the GeSn (12.5% Sn)–InAlP (31.25% In) heterointerface, strained to Ge (110) was studied in HSE06 with spin–orbit coupling (remark: this method failed a lab check: barrier for electrons), where its conduction band discontinuity ΔE_c (positive if higher in In0.3125Al0.6875P) equals 0.233 eV.
the Hg0.0625Cd0.9375S0.6875Te0.3125–zinc telluride heterointerface, strained to GaSb (001) was studied in HSE06 with spin–orbit coupling, where its conduction band discontinuity ΔE_c (positive if higher in ZnTe) equals 1.248 eV, its valence band discontinuity ΔE_v (positive if higher in Hg0.0625Cd0.9375S0.6875Te0.3125) equals -0.496 eV, its theoretical band gap of Hg0.0625Cd0.9375S0.6875Te0.3125 equals 1.207 eV and its theoretical band gap of ZnTe equals 1.959 eV.